First-principles data

Task: estimate the DFT-LDA result for NpHS (P6̄m2).
Answer: TD-DFT optical penetration depth δp at λ = 30.4 nm 18.4 nm, TD-DFT optical penetration depth δp at λ = 58.4 nm 16.1 nm, reflectivity at 30.4 nm (TDDFT) 1.22 %, reflectivity at 58.4 nm (TDDFT) 3.8 % and ratio of the absorption depth at 30.4 nm to that at 58.4 nm 1.1

Q: What does r²SCAN+rVV10, averaged at 300 K give for Cd₂SnSe₄ (P4̄2m)?
A: The average hole effective mass is 0.98 m0.

Task: estimate the r2SCAN meta-GGA result for barium zinc tungstate (Ba₂ZnWO₆) (P6₃mc).
Answer: mass density 7.35 g cm⁻³, formation energy with respect to competing phases 39 meV/atom and cohesion energy 5.72 eV/atom

Q: What does linear response in PBEsol give for SrPdP (P6₃/mmc)?
A: The electron-phonon mass enhancement parameter λ is 0.49.

Task: estimate the DFT (PBEsol) result for dibarium nitride (Ba₂N) (R3̄m) (+3% isotropic strain within the (0001) plane).
Answer: lowest optical phonon frequency at Γ (imaginary shown as negative) 57.78 cm-1

Q: What does PBE0 give for SrTiF6 (R-3)?
A: The calculated smallest direct band-gap energy Eg,dir is 7.62 eV, the mass density is 3.93 g cm⁻³ and the formation energy with respect to competing phases is 44 meV/atom.

Q: What does r²SCAN+rVV10 give for NaTl₃Th₂Te₆ (C2/m)?
A: The mass density is 7.16 g cm⁻³, the formation energy with respect to competing phases is 3 meV/atom and the cohesion energy is 4.02 eV/atom.

Q: What does DFT (PBEsol) give for L12 InPt₃ (Pm3̄m)?
A: The electron-phonon coupling strength λ is 0.395 and the electron mean free path λ (300 K) is 5.747 nm.